First-principles data

Sr8AuSb5 (I-4); r²SCAN+rVV10; energy above hull 0.0 meV/atom; cohesive energy 3.59 eV/atom; density 5.14 g/cm³; formation energy with spin-orbit coupling -1.198 eV/atom
Am(NO₃)(SO₄)·3H₂O (P2₁/m); r²SCAN+rVV10; quadrupole coupling size (S) 0.978 MHz; highest NQR line (S) 0.521 MHz
serpentine Ni₃Ge₂O₅(OH)₄ (P31m); r²SCAN+U+rVV10; magnetic moment 0.33 μB/atom
Sr₂Au₂Bi (Immm); r²SCAN+rVV10; states at the Fermi level 0.38 per eV per atom
La₂ScVS₆ (P2₁/c); r2SCAN; field gradient Vzz (La) -7.39 ×10²¹ V/m²; field gradient's asymmetry (La) 0.18; quadrupole coupling size (La) 36.8 MHz; highest NQR line (La) 7.86 MHz; field gradient Vzz (Sc) 1.51 ×10²¹ V/m²; field gradient's asymmetry (Sc) 0.39
Y₂Pt₈P (Cm), neutral missing platinum atom (site 4 of 5), 33-atom simulation cell; HISS; density of states within about 0.4 eV of the Fermi level 0.338 states/eV per atom
Y4Ni3Ge12 (Pmm2); r2SCAN; volume 18.5 Å³/atom
Ca₄AsSbO (I4mm), under biaxial strain of -0.8% in the (100) plane; MACE-MPA-0 (machine-learned potential) (remark: without LO-TO splitting); highest zone-center phonon 372 cm-1
Sr₂In₂O₅ (C2/m), calculated at 300 K; r2SCAN; median free path (heat carriers) 39 nm; median speed (heat carriers) 3.1 km/s; median lifetime (heat carriers) 10 ps
LiZn₂AlSe₄ (I4̄2m); MACE-MPA-0 (machine-learned potential) (remark: without LO-TO splitting); highest zone-center phonon 363 cm-1
KLiCeBr₆ (P3̄1c); r²SCAN + spin-orbit coupling; r2SCAN gap with the coupling 1.35 eV
PbSnSeS (Pmm2), under biaxial strain of +2% in the (100) plane; r2SCAN; longest distance from Sn to its first shell of neighbours 3.386 Å; strain normal to the (100) plane -1.333 %
monoclinic Cu₂SnS₃(010)/cubic GaAs(110); r²SCAN+rVV10; work of separation 1.49 J/m²; shortest distance across 2.35 Å; interface dipole 0.529 eV
monazite-type calcium sulphate, CB electrons; HSE06 + spin-orbit coupling; Seebeck coefficient at 300 K (doping 1e+18 per cm³) -403 μV/K; Seebeck coefficient at 300 K (doping 1e+19 per cm³) -213 μV/K; Seebeck coefficient at 300 K (doping 1e+20 per cm³) -68 μV/K
BaBiAlO₄ (P2₁/m); r2SCAN; highest polar longitudinal frequency 827 cm-1
Sc₆Ge₂BiSe₃ (C2/m); r2SCAN; states at the Fermi level per eV per atom of its element (Sc 3d) 0.37; states at the Fermi level per eV per atom of its element (Ge 4s) 0.001; states at the Fermi level per eV per atom of its element (Ge 4p) 0.070; states at the Fermi level per eV per atom of its element (Bi 6s) 0.001; states at the Fermi level per eV per atom of its element (Bi 6p) 0.10; states at the Fermi level per eV per atom of its element (Se 4p) 0.040